Computed values

cubic TmAu (110)/monoclinic SrBi$_2$O$_4$ (100) / r2SCAN+rVV10 with HSE06 band edges (remark: this method failed a lab check: a barrier's change between two metals on one substrate; 4f levels left out) / Schottky barrier to the conduction band: 0.286 eV / Schottky barrier to the valence band: 3.25 eV
Os on GaN(000-1) / r2SCAN with HSE06 band edges (remark: this method failed its lab check) / Schottky barrier to the conduction band: 1.21 eV / Schottky barrier to the valence band: 1.94 eV
antiperovskite Ti$_3$AlC (110)/rhombohedral alumina (0001) / r2SCAN+rVV10 with HSE06 band edges (remark: this method failed a lab check: a barrier's change between two metals on one substrate) / Schottky barrier to the conduction band: 3.00 eV / Schottky barrier to the valence band: 5.20 eV
platinum (100) contact to ML WSSe (S side down) / r2SCAN+rVV10 with HSE06 band edges (remark: this method failed a lab check: a barrier's change between two contacts, against spectra) / Schottky barrier to the conduction band: 0.889 eV / Schottky barrier to the valence band: 1.041 eV
L12 VRh$_3$ (100)/orthorhombic Bi$_2$TeO$_6$ (010) / r2SCAN+rVV10 with HSE06 band edges (remark: this method failed a lab check: a barrier's change between two metals on one substrate) / Schottky barrier to the conduction band: 0.265 eV / Schottky barrier to the valence band: 2.70 eV
IrGe/InGaAs$_2$ (001) / r2SCAN with HSE06 band edges (remark: this method failed a lab check: a barrier's change between two contacts on one III–V crystal; this method failed a lab check: a barrier's change between two nitrides or other such compounds on Si or Ge) / Schottky barrier to the conduction band: 0.104 eV / Schottky barrier to the valence band: 0.415 eV
Pm-3m RuAl(111) on I41/amd SrCu2O2(100) / r2SCAN+rVV10 with HSE06 band edges (remark: this method failed a lab check: a barrier's change between two metals on one substrate) / Schottky barrier to the conduction band: 1.44 eV / Schottky barrier to the valence band: 1.65 eV
hexagonal beryllium (0001)/columbite calcium metaniobate (100) / r2SCAN+rVV10 with HSE06 band edges (remark: this method failed a lab check: a barrier's change between two metals on one substrate) / Schottky barrier to the conduction band: 4.47 eV / Schottky barrier to the valence band: 0.814 eV
hexagonal Ru$_7$B$_3$ (10$\bar{1}$0)/trigonal AgScSe$_2$ (10$\bar{1}$2) / r2SCAN+rVV10 with HSE06 band edges (remark: this method failed a lab check: a barrier's change between two metals on one substrate) / Schottky barrier to the conduction band: 0.650 eV / Schottky barrier to the valence band: 0.700 eV
VPt/indium arsenide (100) / r2SCAN with HSE06 band edges (remark: this method failed its lab check) / Schottky barrier to the conduction band: -0.23 eV / Schottky barrier to the valence band: 0.48 eV
a-HfMgO$_3$/Ge$_7$Sn stack / r2SCAN with hybrid band edges (remark: a learned potential made the glass; this method failed its lab check) / electron tunneling barrier: 3.295 eV / hole tunneling barrier: 2.852 eV
a-Hf$_{0.7}$In$_{0.3}$O$_{1.85}$/4H-SiC stack / r2SCAN with hybrid band edges (remark: a learned potential made the glass; this method failed a lab check: barrier for electrons) / electron tunneling barrier: -0.441 eV
In substituting for Ga at the NiAl(001)/GaAs(001) interface, 1.56×10¹⁴ per cm² / r²SCAN (remark: an idealized interface; this method failed its lab check on Si and Ge) / n-type Schottky barrier Φ$_{Bn}$: 0.46 eV / valence-band Schottky barrier: 0.50 eV
cubic trimolybdenum silicide (100)/rhombohedral aluminum fluoride (01$\bar{1}$2) / r2SCAN+rVV10 with HSE06 band edges (remark: this method failed a lab check: a barrier's change between two metals on one substrate) / Schottky barrier to the conduction band: 2.08 eV / Schottky barrier to the valence band: 8.66 eV
Cd on 6H-SiC(000-1) / r2SCAN with HSE06 band edges (remark: this method failed its lab check) / Schottky barrier to the conduction band: 2.48 eV / Schottky barrier to the valence band: 0.43 eV
ScSi on BAs(110) / r2SCAN with HSE06 band edges (remark: this method failed a lab check: a barrier's change between two contacts on one III–V crystal; this method failed a lab check: a barrier's change between two nitrides or other such compounds on Si or Ge) / Schottky barrier to the conduction band: 1.49 eV / Schottky barrier to the valence band: 0.27 eV
Sc substituting for Ni at the NiSi(101)/Si(111) interface, 1.95×10¹⁴ per cm² / r²SCAN (remark: another sort of site lies lower; a lone dopant may differ; an idealized interface; this method failed its lab check) / n-type Schottky barrier Φ$_{Bn}$: 0.26 eV / valence-band Schottky barrier: 0.52 eV
bcc cesium (111)/rhombohedral boron (10$\bar{1}$1) / r2SCAN+rVV10 with HSE06 band edges (remark: this method failed a lab check: a barrier's change between two metals on one substrate) / Schottky barrier to the conduction band: 1.72 eV / Schottky barrier to the valence band: 0.334 eV
hexagonal molybdenum mononitride (10$\bar{1}$0)/tetragonal BST50 (110) [perovskite (100)] / r2SCAN+rVV10 with HSE06 band edges (remark: this method failed a lab check: a barrier's change between two metals on one substrate) / Schottky barrier to the conduction band: 0.388 eV / Schottky barrier to the valence band: 2.92 eV
palladium monogermanide/4H-SiC (000$\bar{1}$) / r2SCAN with HSE06 band edges (remark: this method failed its lab check) / Schottky barrier to the conduction band: 1.03 eV / Schottky barrier to the valence band: 2.11 eV
tetragonal Nb$_4$N$_5$ (001)/cubic SiC$_2$N$_4$ (100) / r2SCAN+rVV10 with HSE06 band edges (remark: this method failed a lab check: a barrier's change between two metals on one substrate) / Schottky barrier to the conduction band: 3.25 eV / Schottky barrier to the valence band: 2.31 eV
marcasite-type copper diselenide (101)/tetragonal lead tetrafluoride (001) / r2SCAN+rVV10 with HSE06 band edges (remark: this method failed a lab check: a barrier's change between two metals on one substrate) / Schottky barrier to the conduction band: -0.00851 eV / Schottky barrier to the valence band: 3.76 eV
Ca-ended calcium zirconate (010) (orthorhombic perovskite type) covered by titanium aluminide (101) / r2SCAN+rVV10 with HSE06 band edges / Schottky barrier to the conduction band: 0.92 eV
Im-3m K(110) on F-43m ZnS(110) / r2SCAN+rVV10 with HSE06 band edges (remark: this method failed a lab check: a barrier's change between two metals on one substrate) / Schottky barrier to the conduction band: 0.953 eV / Schottky barrier to the valence band: 2.45 eV